DFT results

Compound, Space group, System, measured, Theory, Remark, Result
barium lutetium sulfide (Ba2Lu2S5), Ima2, -, -, GGA-PBEsol, -, effective mass of electrons 0.40 m_0
W-Ni compound WNi3, Pm-3m, -, -, r²SCAN, without LO-TO splitting, highest-frequency Γ mode without LO–TO splitting 237 1/cm
α-sodium thioantimonate, -, -, -, r²SCAN, -, Fröhlich α (electrons) 3.70; electron polaron stabilization energy 90 meV; electron-polaron mass m_pol 2.1 m_0; αh 4.36; binding energy E_pol of a hole polaron 106 meV; m* (hole polaron) 4.1 m_0
Y3BiO6, P1, -, -, r2SCAN+rVV10, -, theoretical Eg 2.80 eV
anatase (titania), -, uniaxial [110] strain of +0.5%, "unstrained TiO2 (anatase, I41/amd): smallest direct gap = 3.5 eV", HSE, -, theoretical minimum vertical band gap 3.968 eV
yttrium bismuth oxide (Y4Bi2O11), C2, -, -, r²SCAN, -, density ρ 6.93 g/cc; energy relative to competing phases 43 meV per atom; cohesive energy (E_coh) 5.73 eV/atom
cadmium orthosilicate (Cd2SiO4), Pnma, -, -, HSE, -, total magnetic moment per atom 0.00 μ_B/atom
InGaS2Se, Cmc21, "uniaxially strained by -2.25% along [010], zero transverse strain", -, r2SCAN+rVV10, -, strain-induced change in total energy 1.639 meV per atom; uniaxial tensile stress (negative in compression) -1.070 GPa
Na-Pd-Hg compound NaPdHg, Imma, -, -, r²SCAN, -, "abs. cross section per particle volume (small sphere in water, 400–700 nm) 27 μm²/μm³; abs. cross section per particle volume (small sphere in water, 700–1350 nm) 5.8 μm²/μm³"
strontium monosilicide (SrSi), Pnma, -, -, r²SCAN, -, "plasma energy 1.97 eV; rms Fermi velocity ⟨v_F²⟩^(1/2) 4.47 ×10⁵ m/s; product of resistivity and mean free path 60.2 ×10⁻¹⁶ Ω m²; ωp,min 1.44 eV; largest principal plasma frequency 2.49 eV; product of bulk resistivity and mean free path (ρ0λ) along the optimal axis 40.7 ×10⁻¹⁶ Ω m²"
(10-12)-oriented VCrGeC surface, P-3m1, non-spin-polarized, -, r²SCAN, -, WF 3.93 eV
Zr-V-Al compound ZrVAl, Imma, -, -, r2SCAN with spin–orbit coupling, -, μ_orb of V (spins ∥ b) -0.031 Bohr magnetons; m_orb(V) for M ∥ c -0.032 Bohr magnetons
cesium barium mercury chloride (Cs3BaHg2Cl9), P-3m1, -, -, r2SCAN+rVV10, -, electric field gradient Vzz at Ba -6.21 ×10²¹ V/m²; ηQ(Ba) 0.00; magnitude of CQ(Ba) 35.4 MHz; maximum barium nuclear quadrupole resonance (NQR) frequency 17.7 MHz
hafnium zirconium phosphide (HfZrP2), P-3m1, -, -, r²SCAN, -, E_f -1.50 eV/atom
NdCr4Al8, I4/mmm, "(101) surface, ending in half a plane of Al over NdCr2Al2", -, r²SCAN, -, WF 3.87 eV
Co-Ga compound Co5Ga, P-62m, -, -, G0W0@r2SCAN, -, G0W0 quasiparticle lifetime of electrons 2 eV above the Fermi level 2.5 fs; electron inelastic mean free path λ at 2 eV in the G0W0 approximation 1.95 nm; electron inelastic mean free path λ at 5 eV in the G0W0 approximation 1.1 nm; G0W0 hole lifetime at 2 eV 4.3 fs; inelastic scattering length of holes at 2 eV in the G0W0 approximation 0.6 nm
Ba-Ag-Zn-Ga compound Ba2AgZn4Ga3, P-4m2, -, -, r²SCAN, -, Ag–Zn nearest-neighbor distance 2.64 Å; Zn–Ga nearest-neighbor distance 2.64 Å; Ba–Zn nearest-neighbor distance 3.48 Å
RbCeSe2, R-3m, -, -, r2SCAN+rVV10, -, vibrational Helmholtz free energy at 50 K 19 meV per atom; vibrational Helmholtz free energy at 100 K 12 meV per atom; vibrational Helmholtz free energy at 200 K -15 meV per atom; vibrational Helmholtz free energy at 298 K -55 meV per atom; vibrational Helmholtz free energy at 600 K -221 meV per atom; vibrational Helmholtz free energy at 1000 K -500 meV per atom
La-Ni-Ga compound La3Ni2Ga3, P-62m, -, -, r²SCAN, -, bare intraband plasma frequency ħω_p 3.58 eV; minimum Drude plasma frequency over polarization directions 2.56 eV; lowest plasmon frequency 12.96 eV; plasmonic quality factor −ε1/ε2 at 633 nm 0.56; solar absorptance αs (opaque) 36 %; visible transmittance T_vis at a film thickness of 10 nm 27 %
hafnium tetrachloride (HfCl4), P2/c, T/K = 300, -, r2SCAN+rVV10, -, lattice contribution to the thermal conductivity along a within one grain of size 100 nm 0.46 W/m·K; lattice thermal conductivity along the b axis within a single 100 nm grain 0.46 W/m·K; c-axis κph within one 100 nm crystallite 0.97 W/m·K
NbP, I41md, electrons, -, HSE06 with spin–orbit coupling, -, Seebeck coefficient at room temperature and a carrier concentration of 1e+18 cm⁻³ -20 μV K⁻¹; Seebeck coefficient at room temperature and a carrier concentration of 1e+19 cm⁻³ -27 μV K⁻¹; Seebeck coefficient at room temperature and a carrier concentration of 1e+20 cm⁻³ -61 μV K⁻¹; Seebeck coefficient at room temperature and a carrier concentration of 1e+21 cm⁻³ -43 μV K⁻¹
Mg-Zr-Zn compound Mg3Zr12Zn, P4/mmm, -, -, r²SCAN, -, "plasma energy 2.36 eV; rms Fermi velocity ⟨v_F²⟩^(1/2) 2.33 ×10⁵ m/s; product of resistivity and mean free path 23.0 ×10⁻¹⁶ Ω m²; ωp,min 2.36 eV; largest principal plasma frequency 2.37 eV; product of bulk resistivity and mean free path (ρ0λ) along the optimal axis 22.0 ×10⁻¹⁶ Ω m²"
Ba3AsCl3, Pm-3m, -, -, HSE, -, theoretical smallest direct gap 1.61 eV; theoretical band gap including spin-orbit coupling 1.57 eV
MgMnTe2, I-42d, temperature: 300, -, r²SCAN, -, "τ_4ph⁻¹/τ_tot⁻¹ for heat-carrying modes (r2SCAN-BTE, T = 300 K) 26.4 %; r2SCAN BTE mean free path Λ50 at 50% thermal conductivity accumulation at room temperature 303.7 nm; r2SCAN isotope effect P = (κ_pure − κ_nat)/κ_nat on the lattice thermal conductivity at room temperature 2.88 %"
barium thulium osmium oxide (Ba3Tm2OsO9), P-3m1, -, -, r²SCAN, -, mean atomic volume 14.9 Å³/atom
In6TeO12, R-3, "N substituting for O, at (0.03, 0.18, 0.88), Wyckoff 18f", -, r2SCAN with HSE06 band edges, -, emission FWHM at room temperature for hole capture in charge state -1 0.58 eV
Ti2InN(0001) grown on Bi2Se3(0001), -, -, -, r2SCAN+rVV10, this method failed a lab check: work of separation, work of separation (WoS) 3.17 J/m²
Na5Er4Si4O16F, I-4, -, -, r²SCAN, -, number of 2p electrons per fluorine atom in filled states 5.6; mean energy of the filled fluorine 2p states measured from the valence band edge -3.30 eV
(12-1)-oriented Y3VO5(OH)3 surface, P21/m, "top layer H (out of O3H2), then OH, O3H (out of O3H2) and VO", -, r2SCAN+U, -, μ_loc (topmost V atoms) 0.71 Bohr magnetons
C12H8Cl2N2Pb, C2/c, -, -, r2SCAN+rVV10 shifted to the HSE06 gap, -, index of refraction at 589 nm for light polarized 35° from the c-axis 1.72; refractive index n along [010] at λ = 589 nm 2.03; refractive index for 589 nm light polarised at an angle of 49° to the a-axis 2.27
calcium mercury silicide (CaHgSi), Cmcm, -, -, r²SCAN, -, color coordinate L* 72; color coordinate a* 2; color parameter b* -3; chroma (C*ab) 4
hafnium zirconium nitride (Hf3Zr4N7), C2/m, "neutral H in an interstitial position, 42 atoms per supercell", -, HSE, -, DOS near EF (about ±0.4 eV) 0.266 states/eV per atom